Simulation summary

formula  space group  method  result
hexagonal Mg2Os3Si  P63/mmc  DFT-r2SCAN  unit cell volume (Z = 2) 185.9 Å³
TiSi2O6  C2  DFT-PBE  unit cell volume (Z = 2) 276.8 Å³; volume per atom 15.38 Å³
rock-salt magnesium selenide  -  revPBE  unit cell volume 170.9 Å³; number of formula units Z 4; volume per atom 21.37 Å³
tetragonal VMnAu  P4/nmm  DFT-PBEsol  unit cell volume 80.94 Å³; number of formula units Z 2; volume per atom 13.49 Å³
orthorhombic Ta2NbCN2  Amm2  DFT-r2SCAN  unit cell volume (12 atoms) 140.0 Å³
orthorhombic NdCoSi2  Cmcm  DFT-r2SCAN  unit cell volume (Z = 4) 274.1 Å³
HfPt2Cu  Pmmn  MACE-MPA-0 (machine-learned potential)  unit cell volume 126.0 Å³; number of atoms in the cell 8
tetragonal Li2MgSnSe4  I-4  DFT-HSE06  unit cell volume (16 atoms) 412.4 Å³